Simulation summary

We ran AM05+SOC on PdNi2Ga (P4/mmm) (same cell size and shape as PdNi2Al) and found that its total magnetic moment per atom is 0.18 μB per atom.
When Eu3BN3 (P4/mmm) is calculated with r²SCAN, the total magnetic moment per atom is 3.00 μB per atom.
When Sc5ZrN4 (P-3m1) is calculated with r²SCAN+rVV10, the total magnetic moment per atom is 0.00 μB per atom.
When MgNiF4 (I41md) is calculated with r²SCAN+U, the total magnetic moment per atom is 0.00 μB per atom.
We ran r²SCAN+U+rVV10 on Rb2CrSnCl6 (C2/m) and found that its total magnetic moment per atom is 0.00 μB per atom.
When Cr5NiPt2N2 (I4/mmm) is calculated with r²SCAN+rVV10, the total magnetic moment per atom is 1.23 μB per atom.
We ran r²SCAN on Sc4CoNi2Pd (R-3m) and found that its total magnetic moment per atom is 0.00 μB per atom.
We ran r²SCAN+rVV10 on CsCeCoSe3 (Cmcm) and found that its total magnetic moment per atom is 0.00 μB per atom.
We ran AM05 on CrPd4Au (Pmmm) and found that its total magnetic moment per atom is 0.50 μB per atom.
When YIn(BO3)2 (R-3) is calculated with r²SCAN, the total magnetic moment per atom is 0.00 μB per atom.
When La5Si3 (I4/mcm) is calculated with optB88-vdW, the total magnetic moment per atom is 0.00 μB per atom.
We ran r²SCAN on Mg2ZrO3 (P31m) and found that its total magnetic moment per atom is 0.00 μB per atom.
We ran r²SCAN+rVV10 on InS (Pbca) and found that its total magnetic moment per atom is 0.00 μB per atom.
We ran r²SCAN+U on InMo(BO3)2 (R-3) and found that its total magnetic moment per atom is 0.00 μB per atom.
When Mn4ZnGa3 (P4/mmm) is calculated with r²SCAN, the total magnetic moment per atom is 0.00 μB per atom.
We ran r²SCAN+rVV10 on CsLiOsCl6 (P312) and found that its total magnetic moment per atom is 0.22 μB per atom.
When NdSiO (C2/m) is calculated with HSE (remark: not the ground state), the total magnetic moment per atom is 0.00 μB per atom.
We ran r²SCAN on CaAl2As2O7 (R32) and found that its total magnetic moment per atom is 0.00 μB per atom.
When BaNiZnBr6 (P312) is calculated with DFT-LDA, the total magnetic moment per atom is 0.22 μB per atom.
When Cr5Pb (Cmmm) (same cell size and shape as V5Pb) is calculated with BEEF-vdW (remark: doubtful), the total magnetic moment per atom is 0.45 μB per atom.
When Fe2MnGa (Fm-3m) is calculated with OFR2 (remark: in its own antiferromagnetic order), the total magnetic moment per atom is 0.00 μB per atom.
We ran r²SCAN on CaSc4In5 (P4/mmm) and found that its total magnetic moment per atom is 0.07 μB per atom.
When Ti2WO6 (P21/c) is calculated with r²SCAN, the total magnetic moment per atom is 0.00 μB per atom.
Experiment gives Fe3Pt (Pm-3m) a saturation moment per atom of 2.24 μB (Cu3Au type, 0 K, ordered state). We ran r²SCAN on L12 Fe3Pt (Pm-3m) and found that its total magnetic moment per atom is 2.33 μB per atom.